DFT results

r²SCAN predicts that MoPt3 [Pmmn] has an imaginary part of the dielectric constant due to interband transitions at 3 eV of 29 and an imaginary part of the dielectric constant due to interband transitions at 5 eV of 8.4. r²SCAN predicts that Pd2Sn4Sb [No. 166] has an imaginary part of the dielectric constant due to interband transitions at 0.5 eV of 101, an imaginary part of the dielectric constant due to interband transitions at 0.75 eV of 62, an imaginary part of the dielectric constant due to interband transitions at 1 eV of 40, an imaginary part of the dielectric constant due to interband transitions at 1.25 eV of 35, an imaginary part of the dielectric constant due to interband transitions at 1.5 eV of 29 and an imaginary part of the dielectric constant due to interband transitions at 2 eV of 20.